First-principles data

compound & space group & functional & result \\
\hline
InTe & #12 & r2SCAN+rVV10 & average partial charge on indium by Bader partitioning 0.62 e; average partial charge on tellurium by Bader partitioning -0.62 e \\
MgCuAs & #186 & r2SCAN meta-GGA & average partial charge on magnesium by Bader partitioning 1.65 e; average partial charge on copper by Bader partitioning -0.23 e; average partial charge on arsenic by Bader partitioning -1.42 e \\
HgIn$_{2}$Se$_{3}$ & #12 & r2SCAN+rVV10 & average partial charge on mercury by Bader partitioning 0.06 e; average partial charge on indium by Bader partitioning 1.05 e; average partial charge on selenium by Bader partitioning -0.72 e \\
La$_{4}$PtAl & #11 & r2SCAN meta-GGA & average partial charge on lanthanum by Bader partitioning 0.92 e; average partial charge on platinum by Bader partitioning -2.08 e; average partial charge on aluminum by Bader partitioning -1.61 e \\